First-principles data

At the r2SCAN+U level, Ba4Co2Sc2O11 [Cm] shows a density of 5.38 g/cm³ and an energy above competing phases of -10 meV/atom.
At the PBE level, double perovskite Ca2CoReO6 shows a largest atomic moment of 2.12 μB, a magnetisation of 0.00 T and a lead of parallel spins over the best other order of -19 meV per magnetic atom.
According to LDA, SbAlN2 [R-3m] has a density of states within about 0.2 eV of the Fermi level of 0.168 states/eV per atom and a mean Fermi velocity of 5.359 10⁵ m/s.
At the r2SCAN+rVV10 level, RbKNa [Imma] shows a lowest optical vibration at Γ of -12 cm⁻¹ and a highest vibration at Γ, without the longitudinal shift of 119 cm⁻¹.
At the r2SCAN level, MgSiO2(OH)2 [P21/c] shows an electronic permittivity by r2SCAN of 3.05.
At the r2SCAN+rVV10 level, Sn3Se2S4 [C2/m] shows a formation energy of -0.49 eV per atom.
At the PET-OMat-S (machine-learned potential) level, O3-NaScO2 (remark: doubtful) shows a mean lattice thermal conductivity at 300 K of 9.758 W/(m K), a lattice thermal conductivity across the c axis at 300 K of 12.21 W/(m K), a lattice thermal conductivity along the c axis at 300 K of 4.861 W/(m K) and a mean lattice thermal conductivity at 300 K with a single isotope of each element of 9.761 W/(m K).
At the PBE level, a PdAuCu2Sn2(100) slab [I4mm] (4.0 Å thick film) shows a density of states within about 0.2 eV of the Fermi level of 0.446 states/eV per atom.
At the GW (G₀W₀@PBE) level, ordered InP0.5As0.5 [P-4m2] shows a calculated smallest direct gap of 0.588 eV.
At the evGW0 from r2SCAN level, TlPb2Ta3O10 [P4/mmm] shows a least direct gap by evGW0 of 4.63 eV.
At the PBEsol level, LiNbO3-type lithium tantalate (+2.4% isotropic strain within the (0001) plane) shows a lowest optical phonon at the zone centre (negative if imaginary) of 128.4 cm⁻¹.
At the PET-MAD-S 1.6+D3(BJ) (machine-learned potential) level, a sheet of ordered W0.5Mo0.5S1.25Se0.75 [Cm] (1 ML) shows a cleavage energy of 0.48 J/m².
At the r2SCAN level, Rb2BeSiO4 [F-43m] shows a change of the mean refractive index with pressure of 2.15 10⁻³ per GPa, a largest stress-optic coefficient of 1.2 per TPa, a largest acousto-optic figure of merit for longitudinal sound of 0.29 10⁻¹⁵ s³/kg and a largest Brillouin figure n⁷p²/ρv of 21.8 10⁻⁹ m² s/kg.
According to PBEsol, Ta2WN3 [P-62m] has a density of 14.71 g/cm³, a mean distance to the nearest neighbour of 2.047 Å, a lattice constant a of 5.153 Å, a lattice constant c of 2.886 Å and a mean distance from the W site to its 3 nearest neighbours of 1.994 Å.
At the r2SCAN+D4 level, Te7SCl2 [P1] shows a density of 4.56 g/cm³ and an energy above competing phases of 61 meV/atom.
At the PET-OMat-S (machine-learned potential) level, RuCoSi2 [P4/mmm] shows a lowest optical phonon at the zone centre (negative if imaginary) of 120.2 cm⁻¹.